DFT results

DFT-r2SCAN gives calcium monoaluminate (CaAl2O4) [P63] (at 300 K) a median mean free path of heat carriers of 19 nm, a v_median of heat-carrying phonons of 3.1 km/s and a τ_median of heat-conducting phonons of 4.4 ps.

DFT-r2SCAN gives mercury zinc sulfide (HgZnS2) [Pmc21] (at 300 K) a median mean free path of heat carriers of 11 nm, a v_median of heat-carrying phonons of 1.7 km/s and a τ_median of heat-conducting phonons of 7.4 ps.

DFT-r2SCAN predicts that CaMg2N2 [P-3m1] (at 300 K) has a median mean free path of heat carriers of 26 nm, a v_median of heat-carrying phonons of 5.3 km/s and a τ_median of heat-conducting phonons of 4.9 ps.

DFT-r2SCAN gives AlCmO3 [R-3c] (at 300 K) a median mean free path of heat carriers of 4.7 nm, a v_median of heat-carrying phonons of 3.0 km/s and a τ_median of heat-conducting phonons of 3.7 ps.

DFT-r2SCAN predicts that barium lanthanum aluminum oxide (BaLaAlO4) [P212121] (at 300 K) has a median mean free path of heat carriers of 24 nm, a v_median of heat-carrying phonons of 2.5 km/s and a τ_median of heat-conducting phonons of 7.7 ps.

DFT-r2SCAN predicts that HfNH [F-43m] (at 300 K) has a median mean free path of heat carriers of 110 nm, a v_median of heat-carrying phonons of 3.2 km/s and a τ_median of heat-conducting phonons of 28 ps.

DFT-r2SCAN predicts that Sc2In4O9 [P-3c1] (at 600 K) has a median mean free path of heat carriers of 47 nm, a v_median of heat-carrying phonons of 3.2 km/s and a τ_median of heat-conducting phonons of 11 ps.

r2SCAN+rVV10 predicts that Cu2WS4 [P-42m] (at 600 K) has a median mean free path of heat carriers of 25 nm, a v_median of heat-carrying phonons of 2.3 km/s and a τ_median of heat-conducting phonons of 9.7 ps.

DFT-r2SCAN predicts that TiFe4Si3 [P4/mmm] (at 600 K) has a median mean free path of heat carriers of 15 nm, a v_median of heat-carrying phonons of 3.8 km/s and a τ_median of heat-conducting phonons of 4.8 ps.

r2SCAN+rVV10 predicts that bismuth indium selenide (BiIn2Se4) [P4/nnc] (at 300 K) has a median mean free path of heat carriers of 37 nm, a v_median of heat-carrying phonons of 1.3 km/s and a τ_median of heat-conducting phonons of 32 ps.

DFT-r2SCAN predicts that silver copper oxide (Ag2Cu2O3) [I41/amd] (at 300 K) has a median mean free path of heat carriers of 11 nm, a v_median of heat-carrying phonons of 2.0 km/s and a τ_median of heat-conducting phonons of 4.4 ps.

r2SCAN+U+rVV10 gives rubidium chromium chloride (RbCrCl3) [P-1] (at 300 K) a median mean free path of heat carriers of 4.1 nm, a v_median of heat-carrying phonons of 1.8 km/s and a τ_median of heat-conducting phonons of 2.2 ps.

r2SCAN+U gives V2O3F [Imma] (at 600 K) a median mean free path of heat carriers of 12 nm, a v_median of heat-carrying phonons of 4.0 km/s and a τ_median of heat-conducting phonons of 2.8 ps.

r2SCAN+rVV10 predicts that PuBr3-type dysprosium trichloride (at 300 K) has a median mean free path of heat carriers of 25 nm, a v_median of heat-carrying phonons of 2.2 km/s and a τ_median of heat-conducting phonons of 11 ps.

DFT-r2SCAN gives Ca6TiO8 [Fm-3m] (at 600 K) a median mean free path of heat carriers of 23 nm, a v_median of heat-carrying phonons of 4.5 km/s and a τ_median of heat-conducting phonons of 4.1 ps.

DFT-r2SCAN gives zinc palladium gallium oxide (ZnPdGaO4) [C2/m] (at 300 K) a median mean free path of heat carriers of 51 nm, a v_median of heat-carrying phonons of 3.3 km/s and a τ_median of heat-conducting phonons of 14 ps.